Simulation summary

With r2SCAN meta-GGA, we obtain for Cs2BaZn4Ga4Sb8O32 in No. 81 a conventional cell volume of 656.9 Å³ and a number of atoms in the cell of 51.
Calculations on Ag2CuSbO4 in No. 12 with r²SCAN+rVV10 yield a conventional cell volume of 622.6 Å³, a number of formula units Z of 6 and a volume per atom of 12.97 Å³.
With r2SCAN meta-GGA, we obtain for AlGa2As3 in No. 156 a conventional cell volume (6 atoms) of 136.8 Å³ and a volume per atom of 22.79 Å³.
Calculations on TaNbCN in P3m1 with GGA-PBE yield a conventional cell volume (Z = 1) of 43.85 Å³.
Calculations on RbK4AuAs2 in No. 166 with vdW-DF-cx yield a conventional cell volume (hexagonal axes, Z = 3) of 773.6 Å³ and a volume per atom of 32.23 Å³.
Calculations on Ca2Rh3In in No. 166 with r2SCAN meta-GGA yield a conventional cell volume (hexagonal axes, 18 atoms) of 344.3 Å³.
With PET-OMat-S (machine-learned potential), we obtain for InFeCrO4 in No. 160 a conventional cell volume (hexagonal axes) of 263.7 Å³, a number of atoms in the cell of 21 and a volume per atom of 12.56 Å³.
Calculations on Ra2ZnF6 in No. 225 with r2SCAN meta-GGA yield a conventional cell volume of 576.4 Å³ and a number of atoms in the cell of 36.
Calculations on KTaMoO6 in No. 100 with r²SCAN+rVV10 yield a conventional cell volume (36 atoms) of 482.4 Å³.
Calculations on zirconium silicate in No. 44 with GGA-PBE yield a conventional cell volume of 584.8 Å³ and a number of formula units Z of 4.
Calculations on calcium diselenite in No. 15 with r2SCAN meta-GGA yield a conventional cell volume of 511.7 Å³, a number of atoms in the cell of 32 and a volume per atom of 15.99 Å³.
Calculations on Ca2SiP4 in No. 122 with r2SCAN meta-GGA yield a conventional cell volume (28 atoms) of 623.6 Å³.
Calculations on TaW in Cmmm with PET-MAD-S 1.6 (machine-learned potential) yield a conventional cell volume (4 atoms) of 67.45 Å³.
With GGA-PBEsol, we obtain for Sr3HfPb2O9 in Cmmm a conventional cell volume of 440.3 Å³ and a number of formula units Z of 2.
Calculations on Al2In2N2PAs in No. 1 with r²SCANh yield a conventional cell volume of 139.2 Å³ and a number of atoms in the cell of 8.
With HSE06 hybrid DFT, we obtain for LaBiO4 in No. 15 a conventional cell volume (24 atoms) of 353.3 Å³ and a volume per atom of 14.72 Å³.
Calculations on Ir2PtAl3 in No. 123 with HSE06 hybrid DFT yield a conventional cell volume of 82.53 Å³, a number of atoms in the cell of 6 and a volume per atom of 13.75 Å³.
Calculations on Al3NTe3 in No. 1 with r²SCAN+rVV10 yield a conventional cell volume (77 atoms) of 2033 Å³.
With r2SCAN meta-GGA, we obtain for Al8P5Bi2As in No. 6 a conventional cell volume of 371.8 Å³ and a number of atoms in the cell of 16.
With r2SCAN meta-GGA, we obtain for Ce3AlTiS7 in No. 173 a conventional cell volume of 543.4 Å³, a number of atoms in the cell of 24 and a volume per atom of 22.64 Å³.
Calculations on NaSrHg2 in P4/mmm with r2SCAN meta-GGA yield a conventional cell volume of 111.7 Å³ and a number of atoms in the cell of 4.
With GGA-PBE, we obtain for Co2Ag2Al3 in No. 8 a conventional cell volume of 206.1 Å³ and a number of atoms in the cell of 14.
Calculations on TaNb2C3 in No. 65 with MACE-MPA-0 (machine-learned potential) yield a conventional cell volume (Z = 4) of 272.4 Å³.
With GFN1-xTB (tight binding), we obtain for ZrSe3 in Cmcm a conventional cell volume (16 atoms) of 354.3 Å³ and a volume per atom of 22.14 Å³.